DFT results

When ordered Zr$_{0.5}$Ti$_{0.5}$Se$_2$ (space group P2/m, monoclinic) is calculated with LDA, the unit cell volume (6 atoms) is 129.5 Å³. When Hg2SSe (space group P-4m2) is calculated with PBEsol, the cell volume V is 216.4 Å³ and the number of atoms in the cell is 8.